First-principles data

1. trigonal In2NP in P-3m1: rev-vdW-DF2 unit-cell volume (Z = 1) 67.99 Å³
2. monoclinic Tl2NbBr6 in C2/m: DFT-r2SCAN unit cell volume 573.2 Å³, number of formula units Z 2, volume per atom 31.84 Å³
3. cubic NiTa2 in Fm-3m: PBE+rVV10L unit cell volume (12 atoms) 208.9 Å³
4. rhombohedral Cs2Re2S5 in R-3c: r²SCAN+rVV10 unit cell volume (hexagonal axes, Z = 18) 4646 Å³
5. In3GaP4 in Cm: PET-OMat-S (machine-learned potential) cell volume V 400.0 Å³, number of atoms in the cell 16
6. Rb4CeDy3S8 in R-3m: r²SCAN+rVV10 cell volume (hexagonal axes) 1321 Å³, number of formula units Z 3
7. As2S3 in R-3c: DFT-r2SCAN (remark: doubtful: it relaxed to a cell whose proportions differ from the given one's by over 8%) unit cell volume (hexagonal axes, Z = 6) 825.0 Å³
8. indium monophosphide: DFT (LDA) unit cell volume 197.5 Å³, number of formula units Z 4, volume per atom 24.69 Å³
9. tetragonal AgIn2PTe2 in I-4m2: vdW-DF-cx unit cell volume 377.3 Å³, number of atoms in the cell 12
10. rhombohedral KNi2O4 in R-3m: DFT-r2SCAN unit cell volume (hexagonal axes, 42 atoms) 523.7 Å³
11. monoclinic Ge3Hf3N8 in Cc: SevenNet-0 (machine-learned potential) conventional cell volume (Z = 4) 822.2 Å³, volume per atom 14.68 Å³
12. rhombohedral Lu2BiPO6 in R3m: r²SCAN+rVV10 volume of the conventional unit cell (hexagonal axes, Z = 3) 487.9 Å³
13. rhombohedral lithium metatantalate in R-3c: DFT-r2SCAN unit-cell volume (hexagonal axes, Z = 6) 318.2 Å³
14. Y2CuIn in Fm-3m: DFT-r2SCAN conventional cell volume (16 atoms) 385.9 Å³, volume per atom 24.12 Å³
15. tetragonal Sc2PtAg in P4/mmm: DFT-r2SCAN unit cell volume 74.91 Å³, number of formula units Z 1
16. cubic BaRuGa3 in Pm-3m: DFT-r2SCAN volume of the conventional unit cell (Z = 1) 112.9 Å³
17. Y6Al2N in Fm-3m: DFT-r2SCAN unit cell volume 887.0 Å³, number of atoms in the cell 36, volume per atom 24.64 Å³
18. NH4At in Imm2: DFT-r2SCAN volume of the conventional unit cell (Z = 2) 207.0 Å³
19. hexagonal niobium(IV) sulfide in P63/mmc: HSE06+D3(BJ) unit-cell volume 211.2 Å³, number of formula units Z 4, volume per atom 17.60 Å³
20. orthorhombic Mg2HfPd2 in Cmmm: DFT-r2SCAN unit-cell volume 195.7 Å³, number of formula units Z 2, volume per atom 19.57 Å³
21. cubic perovskite BaMoO3 in Pm-3m: DFT (LDA) cell volume 63.01 Å³, number of formula units Z 1
22. fcc indium metal: DFT (LDA) unit-cell volume (4 atoms) 99.30 Å³, volume per atom 24.82 Å³
23. 3C-aluminium nitride: PW91 unit-cell volume (8 atoms) 85.16 Å³
24. hexagonal Ba2Cd6Sn3 in P-62m: DFT-r2SCAN conventional cell volume (11 atoms) 317.1 Å³, volume per atom 28.83 Å³